Computed values

Crystal, Space group, Method, Result
YLiI3, "P21/m, No. 11", r2SCAN+rVV10 shifted to the HSE06 gap, refractive index at long wavelengths 2.50; electronic permittivity 6.24; refractive index at 589 nm 2.00; birefringence at long wavelengths 0.746; birefringence at 589 nm 0.359; onset of direct absorption at 1 per μm 1.04 eV
Y3RuAu2, P4/mmm, DFT (PBEsol), formation energy -0.69 eV per atom